DFT (PBEsol) run on monoclinic V3AlCd2Ag2O12 (space group Cc) finished: average volume per atom = 12.5 Å3/atom
r2SCAN+rVV10 run on MnNbTe2 (space group Cmce) finished: average volume per atom = 24.7 Å3/atom
DFT (r2SCAN) run on Ca6AsP2N (space group P21/c) finished: average volume per atom = 24.7 Å3/atom
DFT (r2SCAN) run on orthorhombic MgCuLiS2 (space group Pccm) finished: average volume per atom = 19.2 Å3/atom
DFT (r2SCAN) run on Cs2NaVH6 (space group P-3m1) finished: average volume per atom = 20.2 Å3/atom
DFT (r2SCAN) run on orthorhombic AlCo3Rh3Ta (space group Amm2) finished: average volume per atom = 12.8 Å3/atom
r2SCAN+rVV10 run on rhombohedral AlBiO3 finished: average volume per atom = 11.0 Å3/atom
DFT (r2SCAN) run on triclinic Sc2LaGe3 (space group P-1) finished: average volume per atom = 22.1 Å3/atom
r2SCAN+U run on cubic FeTlCs2F6 (space group Fm-3m) finished: average volume per atom = 19.6 Å3/atom
BEEF-vdW run on tetragonal VTaSi2Sb2 (space group P4mm) finished: average volume per atom = 17.5 Å3/atom
vdW-DF-cx run on tetragonal CaGeTe2 (space group P4/mmm) finished: average volume per atom = 29.5 Å3/atom
r2SCAN+rVV10 run on monoclinic Mo2STe3 (space group Pm) finished: average volume per atom = 24.4 Å3/atom